Simulation summary

Calculations on Pt$_{3}$PdCo$_{4}$ in I4/mmm, no. 139 with EAM (force field) yield a conventional cell volume of 206.5 Å³ and a number of atoms in the cell of 16.
With r2SCAN+rVV10, we obtain for PaZnBr$_{6}$ in C2/m, no. 12 a unit-cell volume (16 atoms) of 495.7 Å³ and a volume per atom of 30.98 Å³.
Calculations on SnRhTb in P-62m, no. 189 with DFT-r2SCAN yield a unit-cell volume (Z = 3) of 188.8 Å³ and a volume per atom of 20.98 Å³.
With MACE-MPA-0 (machine-learned potential), we obtain for KCuGaBO4 in I-4 a unit cell volume of 179.1 Å³ and a number of atoms in the cell of 16.